half-Heusler TiNiSn in F-43m | DFT (PBE) | net moment per formula unit: 0.00 μB
YbTaO in #129 | DFT (PBE) | net moment per formula unit: 0.00 μB
Al₃V₃As₈ in #146 | DFT (PBE) (remark: another spin order may be lower) | net moment per formula unit: 8.00 μB
NbVCo₂ in #123 | hybrid DFT (HSE06) | net moment per formula unit: 3.35 μB
Nd₉Th in #83 | r²SCAN+rVV10 (remark: 4f moments left out) | net moment per formula unit: 0.00 μB
K2PuCl6 in C2/m | v2-sregTM | net moment per formula unit: 4.01 μB
Fe₄Pt in #87 | WC | net moment per formula unit: 10.88 μB
RhCo in #187 | DFT (PBE) | net moment per formula unit: 2.50 μB
Sn₃BrCl₅ in #38 | r²SCAN+rVV10 | net moment per formula unit: 0.00 μB
SrZnN in #129 | rev-vdW-DF2 | net moment per formula unit: 0.00 μB
CoFe₃O₆ in #8 | r²SCAN+U | net moment per formula unit: 1.0 μB
VSnS4 in P2/m | LDA (VWN) | net moment per formula unit: 0.45 μB
Mg₃TiSe₅ in #115 | r²SCAN+rVV10 | net moment per formula unit: 0.00 μB
Ba₂PtNi in #160 | DFT-LDA (remark: doubtful: the smearing may have much effect on the result) | net moment per formula unit: 0.00 μB
NaCu3TiSe4 in P-43m | hybrid DFT (HSE06) | net moment per formula unit: 0.00 μB
1T-PtS₂ | rev-vdW-DF2 | net moment per formula unit: 0.00 μB